[r²SCAN+SOC] Al5GaV6 [Immm, No. 71]: MAE per unit volume = 0.25 MJ/m³, magnetocrystalline anisotropy energy = 0.045 meV per magnetic atom
[r²SCAN+SOC] Fe2Ni [P-3m1]: MAE per unit volume = -1.38 MJ/m³, magnetocrystalline anisotropy energy = -0.10 meV per magnetic atom, spin magnetization = 2.15 T